{"compound": "calcium tin telluride (Ca5SnTe6)", "space_group": "C2/m, no. 12", "method": "r2SCAN+rVV10", "average on-site force constant of Ca [N/m]": 62, "average on-site force constant of Sn [N/m]": 49, "average on-site force constant of Te [N/m]": 70}
{"compound": "Pd4CuIn3 intermetallic", "space_group": "P4/mmm, no. 123", "method": "r2SCAN", "unscreened intraband plasma energy [eV]": 6.72, "lowest of the three principal unscreened plasma energies [eV]": 6.07, "lowest plasmon frequency [eV]": 11.62, "−ε′/ε″ (633 nm)": 1.1, "solar absorptance of an opaque sample [%]": 30, "daylight transmission at 10 nm thickness [%]": 46}
{"compound": "nickel palladium boride (NiPdB)", "space_group": "Pmn21, no. 31", "method": "r2SCAN", "density [g/cm^3]": 8.75, "energy relative to the most stable decomposition products [meV/atom]": 117, "E_coh per atom [eV atom⁻¹]": 5.15, "D(EF) [per eV per atom]": 0.33}
{"compound": "Li2RhBi intermetallic", "space_group": "F-43m, no. 216", "system": "(110) surface", "method": "r2SCAN+rVV10", "vacuum work function [eV]": 3.92}
{"compound": "yttrium magnesium oxide (Y2Mg2O5)", "space_group": "P21/m, no. 11", "system": "no spin", "method": "r2SCAN+U", "E_form [eV atom⁻¹]": -3.48}
{"compound": "cesium calcium bromide (Cs3Ca2Br7)", "space_group": "I4/mmm, no. 139", "method": "r2SCAN+rVV10", "shortest Ca–Br bond length [Å]": 2.82, "shortest Cs–Br bond length [Å]": 3.55}
{"compound": "BaSrSn3", "space_group": "Cmcm", "method": "r2SCAN", "ρ × λ (worst axis) [×10⁻¹⁶ Ω m²]": 104}
{"compound": "C10H13N2O7Re", "space_group": "P-1, no. 2", "method": "r2SCAN+rVV10", "per-atom electron population of the occupied C(2p) states": 2.4, "centroid of the occupied C 2p PDOS (E_VBM = 0) [eV]": -5.34, "per-atom electron population of the occupied O(2p) states": 4.6, "centroid of the occupied O 2p PDOS (E_VBM = 0) [eV]": -4.76}
{"compound": "stillwellite-type BCaO5P", "method": "r2SCAN+U ΔSCF, scaled to measurement", "est. first 4f-to-5d transition energy of Ce(III) in absorption [eV]": 4.30}
{"compound": "gallium telluride (Ga2Te5)", "space_group": "C2/m, no. 12", "method": "r2SCAN+rVV10", "band gap pressure coefficient [meV/GPa]": -137, "calculated dE_g/d ln V [eV]": 2.61, "calculated dE_g^dir/d ln V [eV]": 2.87, "bulk modulus under hydrostatic loading [GPa]": 19.1}
{"compound": "F8H2MoNa", "space_group": "Cccm, no. 66", "method": "HSE06", "calculated energy gap [eV]": 2.31}
{"compound": "lanthanum carbide (LaC)", "space_group": "C2/m, no. 12", "method": "r2SCAN", "nearest-neighbour C–C distance [Å]": 1.39, "shortest La–C bond length [Å]": 2.58}
{"compound": "FRhS", "space_group": "P3m1, no. 156", "system": "F_S center", "method": "r2SCAN+rVV10 with HSE06 band edges", "E(+1/0) - E_VBM [eV]": 0.99, "E_CBM - E(+1/0) [eV]": 1.06, "E(0/−1) - E_VBM [eV]": 1.41, "E_CBM - E(0/−1) [eV]": 0.64}
{"compound": "C12H24Br2N6S3Zn", "space_group": "R3, no. 146", "method": "r2SCAN+rVV10 shifted to the HSE06 gap", "static refractive index n(0)": 1.77, "clamped-ion dielectric permittivity ε(∞)": 3.12, "optical constant n at 589 nm": 1.80, "optical anisotropy Δn in the long-wavelength limit": 0.056, "Δn at 589 nm": 0.062, "Abbe coefficient": 30}
{"compound": "copper manganese selenide (CuMnSe4)", "space_group": "P21/c, no. 14", "method": "r2SCAN", "per-atom electron population of the occupied Cu(3d) states": 9.7, "DOS-weighted average of E − EF over occupied Cu 3d states [eV]": -2.44, "per-atom electron population of the occupied Mn(3d) states": 5.3, "DOS-weighted average of E − EF over occupied Mn 3d states [eV]": -3.46, "per-atom electron population of the occupied Se(4p) states": 4.5, "DOS-weighted average of E − EF over occupied Se 4p states [eV]": -3.83}
{"compound": "MnOs intermetallic", "space_group": "P-6m2, no. 187", "system": "double counting: fixed, bands: r2scan, kelvin: 600", "method": "r2SCAN+DMFT at 600 K with a fixed double counting", "magnetic-ion character at the poorer band edge in DMFT, set to 0 if gapless or if a wide band determines the gap [%]": 0.00}